First-principles data

| Crystal | Space group | Functional | Remark | Net moment per formula unit [μB] |
|---|---|---|---|---|
| LiBaYTe3 | Cmcm | r2SCAN+rVV10 | - | 0.00 |
| YCoGe2 | Cmcm | r2SCAN meta-GGA | - | 0.00 |
| glaserite-type Rb3YV2O8 | - | r2SCAN meta-GGA | - | 0.00 |
| Sc5Te4Se | I4/mmm | r2SCAN+rVV10 | - | 0.00 |
| InAlS3 | Cc | r2SCAN meta-GGA | - | 0.00 |
| Ba2AgO2Cl2 | I4/mmm | r2SCAN meta-GGA | - | 0.00 |
| Au2Ni2V2O11 | C2/m | r2SCAN meta-GGA | another spin order may be lower | 2.26 |
| Re3N | P-6m2 | r2SCAN meta-GGA | - | 0.00 |
| LaCuOS | P4/nmm | r2SCAN meta-GGA | - | 0.00 |
| FeCoNi | I4mm | DFT (PBE) | - | 4.81 |
| Co2Si | P-62m | DFT (PBEsol) | - | 1.63 |
| RbSbV2O6 | I-42m | WC | another spin order may be lower | 1.85 |
| NiAs-type CrTe | - | DFT (PBEsol) | - | 3.82 |
| Cu7Si6O18 | R3 | r2SCAN meta-GGA | the magnetic order is undecided | 5.00 |
| TaTi2O6 | P312 | TPSS | another spin order may be lower | 1.01 |
| quadruple perovskite LaCu3Mn4O12 | - | DFT (PBE) | - | 10.0 |
| HgZnI4 | C2/c | vdW-DF-cx | - | 0.00 |
| Mg4Au3Ge | P4/mmm | r2SCAN meta-GGA | - | 0.00 |
| AgRuO(PO4) | Pnna | HSE06+D3 | the magnetic order is undecided | 0.00 |
| Mn2CoSn | F-43m | HSE06 hybrid DFT | other calculations of this phase find no net moment | 9.02 |
| Cr6B | R-3m | r2SCAN meta-GGA | - | 0.00 |
| Ba3FeMo2O9 | P4/mmm | r2SCAN meta-GGA | - | 0.00 |
| Sc2MnIr3 | P-3m1 | DFT-LDA | another spin order may be lower | 4.31 |
| La6FeGa2 | P-62m | r2SCAN meta-GGA | - | 0.00 |